Simulation summary

orthorhombic Na2SbF5 (P2_12_12_1) | DFT (r2SCAN) | single-crystal elastic constant C11 43.2 GPa | single-crystal elastic constant C12 18.0 GPa | single-crystal elastic constant C13 8.4 GPa | single-crystal elastic constant C22 39.4 GPa | single-crystal elastic constant C23 12.2 GPa | single-crystal elastic constant C33 30.7 GPa
tetragonal Rh2CrMo (I4/mmm) | DFT (r2SCAN) | average Bader charge of Mo 0.67 e | average Bader charge of Cr 0.79 e | average Bader charge of Rh -0.73 e
monoclinic Sn4SbTe2Se (P2/m) | r2SCAN+rVV10 | plasma frequency 4.43 eV | v_F,rms 7.52 ×10⁵ m/s | λ × ρ_0 20.5 ×10⁻¹⁶ Ω m² | plasma frequency along the direction where it is lowest 4.34 eV | largest principal plasma frequency 4.50 eV | electrical resistivity times electron mean free path (ρ·λ) for transport along the best axis 19.7 ×10⁻¹⁶ Ω m²
layered hexagonal MoMgN2, +4.5% biaxial (10-10) strain at constant perpendicular cell length | DFT (r2SCAN) (remark: without LO-TO splitting) | highest optical phonon frequency at Γ 717 cm^-1
Cs2AcPuS4 (P2/m) | r2SCAN+rVV10 shifted to the HSE06 gap | refractive index n for 589 nm light polarised almost normal to the a–b plane 2.08 | refractive index at 589 nm for light polarized at 4° to a 2.20 | refractive index n_b at 589 nm 2.24
orthorhombic MnSbSe2Br (Pnma) | r2SCAN+rVV10 | root mean square displacement (RMSD) of Se along the crystallographic a axis at 298 K 0.101 Å | root mean square displacement (RMSD) of Se along the crystallographic b axis at 298 K 0.103 Å | root mean square atomic displacement (Se, ∥ c, 298 K) 0.112 Å | root mean square displacement (RMSD) of Br along the crystallographic a axis at 298 K 0.142 Å | root mean square displacement (RMSD) of Br along the crystallographic b axis at 298 K 0.116 Å | root mean square atomic displacement (Br, ∥ c, 298 K) 0.121 Å
monoclinic CaSr5O6 (C2/m) | r2SCAN shifted to the HSE06 gap | direct-transition absorption onset at α = 1 × 10⁴ cm⁻¹ 4.96 eV | calculated absorption onset energy minus bandgap 0.12 eV | direct-transition absorption onset at α = 10 × 10⁴ cm⁻¹ 5.29 eV | absorption coefficient at 589 nm from direct transitions 0.00 per μm | ideal solar cell efficiency for a 0.5 μm thick absorber with direct absorption only 0.0 %
orthorhombic InHg2CuS4 (Pmn2_1) | r2SCAN+SOC (remark: The undoped crystal's own electrons and holes change the coefficient by 10 μV/K or more up to 10¹⁹ per cm³ at 300 K, up to 10²⁰ at 600 K and up to 10²⁰ at 900 K, and the second set's often at heavier doping and lower temperature too. Those values, of which some even have their sign reversed, hang on the gap, and on giving electrons and holes the same relaxation time. r2SCAN usually makes a gap too narrow. HSE06 gives these bands a gap of 0.73 eV) | intrinsic thermopower at 300 K with a scattering rate proportional to the density of states -37 μV/K | intrinsic thermopower at 600 K with a scattering rate proportional to the density of states -28 μV/K | intrinsic thermopower at 900 K with a scattering rate proportional to the density of states -26 μV/K